HSE06 gives triclinic Be2Zn3CdSe3STe2 in P1 a longitudinal wave velocity of the polycrystalline aggregate of 4.429 km/s, a speed of sound (shear waves, polycrystal) of 2.436 km/s and a Debye temperature ΘD from the average sound velocity of 284.2 K.
PBEsol gives cubic La6Ga2NO in Fm-3m a longitudinal wave velocity of the polycrystalline aggregate of 4.372 km/s, a speed of sound (shear waves, polycrystal) of 2.479 km/s and a Debye temperature ΘD from the average sound velocity of 282.5 K.
r²SCAN gives orthorhombic Mn5Co6Ga in Cmmm a longitudinal wave velocity of the polycrystalline aggregate of 6.536 km/s, a speed of sound (shear waves, polycrystal) of 3.772 km/s and a Debye temperature ΘD from the average sound velocity of 553.6 K.
PET-OMat-S (machine-learned potential) gives cubic TiTaW2 in F-43m a longitudinal wave velocity of the polycrystalline aggregate of 4.173 km/s, a speed of sound (shear waves, polycrystal) of 1.575 km/s and a Debye temperature ΘD from the average sound velocity of 208.5 K.
PBEsol predicts that monoclinic CoNi2Si3P6 in C2 has a longitudinal wave velocity of the polycrystalline aggregate of 6.734 km/s, a speed of sound (shear waves, polycrystal) of 3.219 km/s and a Debye temperature ΘD from the average sound velocity of 424.0 K.